Simulation summary

compound	space group	system	functional	result
palladium tin oxide (Pd₃SnO₅)	C2/c	no spin	r²SCAN+rVV10	formation energy per atom -0.85 eV/atom
Au(111) grown on TiB₂(10-11)	-	-	r²SCAN+rVV10	interfacial work of separation 2.73 J/m2; closest atomic contact across the interface 2.14 Å; contact potential difference Φ(Au) − Φ(TiB₂) 0.568 eV